According to GFN1-xTB (tight binding), Si4CGe3 in No. 156 has a cell volume (Z = 1) of 159.5 Å³.

According to SevenNet-0 (machine-learned potential), B2NAs in No. 160 (remark: doubtful: it relaxed to a cell whose proportions differ from the given one's by over 8%) has a volume of the conventional unit cell (hexagonal axes, Z = 3) of 111.9 Å³.

According to DFT (PBEsol), CdHg4Te5 in Imm2 has a unit cell volume (20 atoms) of 690.8 Å³.

According to DFT (r2SCAN), Sr4NiPd3B4N4 in Pm has a volume of the conventional unit cell (16 atoms) of 259.8 Å³.

According to SG4, Hg2SiS4 in No. 121 has a unit-cell volume of 337.1 Å³ and a number of formula units Z of 2.

At the DFT (r2SCAN) level, PdMgSi in No. 194 shows a conventional cell volume (Z = 2) of 95.16 Å³.

According to BLYP, Cr3Si-type AlMo3 has a unit cell volume of 127.0 Å³ and a number of atoms in the cell of 8.

At the r2SCAN+U level, NiCaO3 in No. 182 shows a cell volume V of 122.0 Å³ and a number of atoms in the cell of 10.

According to DFT (r2SCAN), Cu2Ti3 in No. 139 has a volume of the unit cell of 147.3 Å³ and a number of formula units Z of 2.

According to DFT (r2SCAN), Ni7YO12 in No. 204 has a volume of the conventional unit cell of 365.2 Å³ and a number of formula units Z of 2.

According to r2SCAN+D4, AlCl3 in C2/m has a unit cell volume of 357.9 Å³ and a number of formula units Z of 4.

According to TM, Mn4Mg4Si3Ge in No. 107 (remark: not the ground state; doubtful: the cell isn't fully relaxed) has a unit cell volume of 366.2 Å³ and a number of formula units Z of 2.